Computed values

Compound & Symmetry & Case & Functional & Remark & Result & measured \\
\hline
AuMg4Zn3 & R-3m & - & r2SCAN & - & unscreened Drude plasma energy 8.18 eV; minimum Drude plasma frequency over polarization directions 7.84 eV; position of the lowest plasmon resonance 11.64 eV; plasmonic figure of merit −ε′/ε″ at 633 nm 3.0; solar absorptance of an opaque sample 13 %; T_vis of a 10 nm film 24 % & - \\
CuPt-ordered AsIn2Sb & - & - & LDA & - & E_f -0.12 eV atom⁻¹ & - \\
Hf2Li2S6U & C2/m & - & r2SCAN & - & shortest Li–S bond length 2.56 Å; shortest Hf–S bond length 2.57 Å; shortest U–S bond length 2.74 Å & - \\
AsCoO6Sb & P-31c & - & r²SCAN+U & - & number of electrons in occupied 3d states per Co atom 7.1; normalized first moment of the occupied Co 3d projected density of states about the VBM -2.22 eV; number of electrons in occupied 5s states per Sb atom 0.7; normalized first moment of the occupied Sb 5s projected density of states about the VBM -8.38 eV; number of electrons in occupied 5p states per Sb atom 1.1; normalized first moment of the occupied Sb 5p projected density of states about the VBM -5.00 eV & - \\
CaIn2P2 & P63/mmc & oxygen substitutional on phosphorus & r²SCAN with HSE06 band edges & - & ZPL for capture of a valence-band hole (initial charge state -2) 0.77 eV; lattice relaxation energy for hole capture by the -2 charge state 0.29 eV; mean energy of the phonons coupled to hole capture by a centre of charge -2 25 meV; lower bound on the Huang–Rhys factor S for hole capture in charge state -2 11.7; classical nonradiative hole-trapping barrier (defect charge -2 before capture) 0.20 eV; vertical emission energy for radiative hole capture by the -2 state 0.48 eV & - \\
Fe5Rh & C2/m & - & r2SCAN & - & DOS at E_F 0.44 per eV per atom & - \\
Cl6Cu2K2Mg & C2/m & - & r²SCAN+rVV10 & - & V_zz(K) -0.60 ×10²¹ V/m²; η_Q(K) 0.25; absolute value of the nuclear quadrupole coupling constant of potassium 0.870 MHz; K NQR frequency ν_NQR (highest line) 0.439 MHz; V_zz(Cu) 12.1 ×10²¹ V/m²; η_Q(Cu) 0.01 & - \\
La2PdPtGa4Al8 & I4/mmm & - & r2SCAN & - & volume 18.9 Å^3/atom & - \\
C9H3Co2FO6 & C2/c & - & r²SCAN+rVV10 & - & Curie-Weiss temperature θ_CW -26 K & - \\
F8In2Mn3 & C2/m & - & r²SCAN+U+rVV10 & - & critical temperature for antiferromagnetic order 7.2 K; T_MFA 21 K; Curie-Weiss temperature θ_CW 14 K; magnon bandwidth 3.7 meV; maximum magnon velocity 0.27 km/s & - \\
Ba2GeS2Se2 & P21/m & free holes & HSE06+SOC & - & 600 K Seebeck coefficient when doped to 1e+18 carriers per cubic centimeter 597 uV/K; 600 K Seebeck coefficient when doped to 1e+19 carriers per cubic centimeter 400 uV/K; 600 K Seebeck coefficient when doped to 1e+20 carriers per cubic centimeter 212 uV/K; 600 K Seebeck coefficient when doped to 1e+21 carriers per cubic centimeter 61 uV/K & - \\
BrHOSr & C2/m & - & PBEsol & - & θ_D from the mean sound velocity 194.8 K & - \\
PbSb2O6 (11-20) covered by V5Si3 (101) & - & - & r²SCAN+rVV10 & - & minimum interfacial distance 1.68 Å; potential step due to the interface dipole -0.33 eV & - \\
LiH2C5O4 & P-1 & - & r2SCAN & - & Li-projected ⟨ω_ph⟩ 418 cm⁻¹; H-projected ⟨ω_ph⟩ 1657 cm⁻¹; C-projected ⟨ω_ph⟩ 922 cm⁻¹; O-projected ⟨ω_ph⟩ 514 cm⁻¹ & - \\
Co2Ni2Re & C2/m & - & r2SCAN & - & maximum atomic magnetic moment μ_max 1.66 Bohr magnetons; magnetization 0.00 T; abs(P(E_F)) 0.00 %; lowest energy among non-FM spin configurations, referenced to FM -62 meV per magnetic atom & - \\
B2Cu2SSe3 & C2 & - & r²SCAN+SOC & - & ratio of electrical conductivity to relaxation time at 900 K without doping 0.00020 ×10¹⁸ per Ω m s & - \\
NbSbO4 & Pna21 & - & r2SCAN & - & density 5.66 g/cm³; ΔE vs. competing phases -32 meV/atom; cohesive energy (E_coh) 5.69 eV atom⁻¹ & density = 5.728 g/cm³ (stibiocolumbite, calculated from X-ray cell) \\
Cs2MnSe2 & Ibam & - & r²SCAN+rVV10 & - & specific isochoric heat capacity c_v at T = 298 K 0.254 J g⁻¹ K⁻¹ & - \\
Sr6CaHf(BO3)6 & R-3 & O vacancy, site 18f at 0.01 0.26 0.19 & r²SCAN with HSE06 band edges & - & (+2/0) defect level above the top of the valence band 3.85 eV; (+2/0) defect level below the bottom of the conduction band 2.62 eV; (0/−1) defect level above the top of the valence band 5.86 eV; (0/−1) defect level below the bottom of the conduction band 0.61 eV; (−1/−2) defect level above the top of the valence band 6.24 eV; (−1/−2) defect level below the bottom of the conduction band 0.22 eV & - \\
Al2InN3 & Cmc21 & - & r²SCANh & - & volume 11.8 Å^3/atom & - \\
CFeMgY2 & P4/mmm & - & r2SCAN & - & V_zz(Fe) -10.0 ×10²¹ V/m²; η_Q(Fe) 0.00; V_zz(C) -2.17 ×10²¹ V/m²; η_Q(C) 0.00 & - \\
Be16Mg4S3Se17(102) surface & P-4m2 & - & r²SCAN+rVV10 & - & γ_surf 0.82 J m-2 & - \\
HfIr6Sn & P4/mmm & - & M06-SX & - & DOS within ~0.2 eV of E_F 0.318 states/eV per atom & - \\
crystalline TaC/amorphous HfO2 gate stack, with 4.5 O/nm² at the interface & - & - & r2SCAN & a learned potential made the glass; this method failed its lab check & WF_eff 5.374 eV & - \\
Mn3Pd12W & P4/mmm & - & r2SCAN & - & ⟨q_Bader⟩(W) 1.17 e; ⟨q_Bader⟩(Mn) 0.95 e; ⟨q_Bader⟩(Pd) -0.34 e & - \\
Te2V3 & I4/mmm & - & rVV10 & - & c33 68.88 GPa; c44 9.75 GPa; Poisson's ratio (Voigt–Reuss–Hill average) 0.306 & - \\
AlMgNi2(110) surface & Fm-3m & 4.1 Å thin film & PBEsol & - & work function φ 3.91 eV & - \\
Hf2Sb3Te & Cm & - & r²SCAN+rVV10 & - & unscreened Drude plasma energy 3.01 eV; minimum Drude plasma frequency over polarization directions 2.48 eV; position of the lowest plasmon resonance 17.63 eV; solar absorptance of an opaque sample 53 %; T_vis of a 10 nm film 22 %; bandwidth of hyperbolic dispersion 0.00 eV & - \\
Cu3La3Zn & Cmcm & - & r2SCAN & - & V_zz(Zn) -2.99 ×10²¹ V/m²; η_Q(Zn) 0.65; absolute value of the nuclear quadrupole coupling constant of zinc 8.83 MHz; Zn NQR frequency ν_NQR (highest line) 2.48 MHz & - \\
AsBaCdF & P4/nmm & free holes & HSE06+SOC & - & peak thermoelectric power factor per relaxation time at 300 K 8.3 ×10¹⁰ W/(m K² s); peak thermoelectric power factor per relaxation time at 600 K 25 ×10¹⁰ W/(m K² s); peak thermoelectric power factor per relaxation time at 900 K 42 ×10¹⁰ W/(m K² s) & - \\
Li3S6ScTi2 & P-1 & - & r²SCAN shifted to the HSE06 gap & - & refractive index (589 nm, 40° from c) 0.72; refractive index at 589 nm in a direction 3° from the a axis 1.47; refractive index for 589 nm light polarised at an angle of 33° to the b-axis 2.42 & - \\
BeMgTe3Zn & P3m1 & - & TASK & - & m_h* (harmonic average over directions) 0.345 m_0 & - \\